First-principles data

Crystal; Functional; Remark; Calculated insulator bandgap E_g [eV]
a-Ta0.9Be0.1O1.43N0.61 gate dielectric on 4H-SiC; dielectric-dependent PBE0; a learned potential made the glass; 3.877
amorphous BaO on InGaAs2; dielectric-dependent PBE0; "a learned potential made the glass; this method failed its lab check"; 3.697
a-Al0.8Ta0.2O1.46N0.16 gate dielectric on GaN; dielectric-dependent PBE0; a learned potential made the glass; 6.268
a-AlN gate dielectric on InAs; dielectric-dependent PBE0; "a learned potential made the glass; this method failed its lab check"; 3.638
amorphous Nb0.9Hf0.1O2.45 on monolayer MoS2; dielectric-dependent PBE0; "a learned potential made the glass; this method failed its lab check"; 5.354